{"formula": "triclinic Sb₂S₃", "sg": "P-1", "case": "conduction electrons", "xc": "HSE06 + SOC", "maximum power factor per unit relaxation time (PF/τ) at 300 K [×10¹⁰ W/(m K² s)]": 5.0, "maximum power factor per unit relaxation time (PF/τ) at 600 K [×10¹⁰ W/(m K² s)]": 13, "maximum power factor per unit relaxation time (PF/τ) at 900 K [×10¹⁰ W/(m K² s)]": 19}
{"formula": "tetragonal La₂Ag₃ZnAl₄", "sg": "P-4m2", "xc": "r2SCAN", "Vzz(La) [×10²¹ V/m²]": 6.22, "EFG asymmetry (La)": 0.27, "magnitude of the La quadrupole coupling constant [MHz]": 31.0, "max. NQR freq. (La) [MHz]": 6.60, "Vzz(Zn) [×10²¹ V/m²]": -3.46, "EFG asymmetry (Zn)": 0.00}
{"formula": "trigonal ScTi₂Ru₃(11-21) surface", "sg": "P-3m1", "xc": "r2SCAN", "electron work function [eV]": 3.63}
{"formula": "Ag2GeTe3", "sg": "Imm2", "xc": "r2SCAN+rVV10", "formation energy [eV/atom]": -0.04}
{"formula": "Si₂Te", "case": "ultrathin sheet", "xc": "r2SCAN+SOC", "VBM depth below vacuum [eV]": 4.17}
{"formula": "monoclinic LaIn₂AlS₆", "sg": "C2/c", "xc": "r2SCAN+rVV10", "Vzz(La) [×10²¹ V/m²]": -14.7, "EFG asymmetry (La)": 0.71, "magnitude of the La quadrupole coupling constant [MHz]": 73.5, "max. NQR freq. (La) [MHz]": 14.9, "Vzz(In) [×10²¹ V/m²]": -9.34, "EFG asymmetry (In)": 0.37}
{"formula": "Mg2GaPN4", "sg": "Pmn21", "xc": "r2SCAN", "vibrational free energy F_vib at T = 50 K [meV/atom]": 91, "vibrational free energy F_vib at T = 100 K [meV/atom]": 91, "vibrational free energy F_vib at T = 200 K [meV/atom]": 86, "vibrational free energy F_vib at T = 298 K [meV/atom]": 76, "vibrational free energy F_vib at T = 600 K [meV/atom]": 14, "vibrational free energy F_vib at T = 1000 K [meV/atom]": -121}
{"formula": "monoclinic Al₂Se₃", "sg": "Cc", "xc": "r2SCAN", "refractive index n for polarisation along θ = 71° from z, φ = 0° from x": 2.284, "n (E ∥ b)": 2.309, "refractive index n for polarisation along θ = 19° from z, φ = 180° from x": 2.340}
{"formula": "monoclinic KPS", "sg": "P2₁/m", "xc": "optPBE-vdW", "lowest optical-branch frequency at the BZ center (negative for an imaginary mode) [cm-1]": -82.41}
{"formula": "BaBi2Ta2O9", "sg": "Cmc21", "xc": "r2SCAN", "spontaneous polarisation [μC cm⁻²]": 49.4, "upper bound on the polarization switching barrier [meV/atom]": 7.9, "upper bound on the polar well depth [meV/atom]": 7.9, "upper limit of the intrinsic coercive field [MV/cm]": 5.0, "energy difference ΔE (non-polar reference minus polar structure) [meV/atom]": 7.9}
{"formula": "orthorhombic LaZnSi", "sg": "Pmmm", "xc": "r2SCAN", "imaginary dielectric function ε2 (interband only) at 3 eV": 14, "imaginary dielectric function ε2 (interband only) at 5 eV": 8.1}
{"formula": "monoclinic NbTeSe₄", "sg": "C2/c", "xc": "r2SCAN+rVV10", "free-carrier plasma energy without interband screening [eV]": 1.86, "unscreened plasma energy (minimum over polarisation directions) [eV]": 1.16, "energy of the lowest-lying plasmon [eV]": 19.98, "percentage of solar radiation absorbed by an opaque slab [%]": 54, "hyperbolic bandwidth [eV]": 0.00}
{"formula": "monoclinic Ti₃V₂O₉", "sg": "C2/c", "xc": "r2SCAN+U", "calculated energy band gap [eV]": 1.17}
{"formula": "cubic Cr₃Pt", "sg": "Pm-3n", "xc": "r2SCAN", "shear elastic modulus [GPa]": 94, "Young modulus [GPa]": 224}
{"formula": "MoRuSi", "sg": "Pnma", "xc": "r2SCAN", "free-carrier plasma frequency [eV]": 2.28, "rms band velocity at the Fermi level [×10⁵ m/s]": 2.39, "interconnect figure of merit ρλ [×10⁻¹⁶ Ω m²]": 24.6, "lowest plasma frequency ωp [eV]": 2.07, "maximum plasma energy ħω_p [eV]": 2.49, "best-axis ρλ [×10⁻¹⁶ Ω m²]": 21.7}
{"formula": "langasite-type Ba₃Ga₃NbSi₂O₁₄", "case": "at 300 K", "xc": "r2SCAN", "lattice thermal conductivity along the a axis [W/m·K]": 2.4, "phonon thermal conductivity along b [W/m·K]": 2.4, "lattice thermal conductivity along the c axis [W/m·K]": 3.5}